Calculated properties

With r2SCAN, we obtain for Ir2TiY2 (C2/c) an energy above the convex hull of 25 meV atom⁻¹, an E_coh of 6.29 eV atom⁻¹, a D(E_F) of 0.88 per eV per atom, a Sommerfeld parameter γ from the bare DOS at E_F of 10.40 mJ/(mol K²), a D_calc of 9.61 g cm⁻³ and a formation enthalpy with spin-orbit coupling of -0.853 eV atom⁻¹.
With r2SCAN, we obtain for o-Zr3N4 a heat capacity at constant volume (50 K) of 17.5 J/(mol K), a heat capacity at constant volume (100 K) of 51.1 J/(mol K), a heat capacity at constant volume (200 K) of 102.2 J/(mol K), a heat capacity at constant volume (298 K) of 131.6 J/(mol K), a heat capacity at constant volume (600 K) of 161.0 J/(mol K) and a heat capacity at constant volume (1000 K) of 169.4 J/(mol K).
With PBEsol+DMFT, we obtain for Ba2VS4 (I4/mmm) a Sommerfeld coefficient γ of 24.885 mJ/(mol K²).
With r2SCAN+rVV10, we obtain for IrLa4Te2Se (P2/m) an energy above the convex hull of 11 meV atom⁻¹, an E_coh of 5.71 eV atom⁻¹, a D(E_F) of 0.73 per eV per atom, a Sommerfeld parameter γ from the bare DOS at E_F of 13.76 mJ/(mol K²), a D_calc of 7.26 g cm⁻³ and a formation enthalpy with spin-orbit coupling of -1.678 eV atom⁻¹.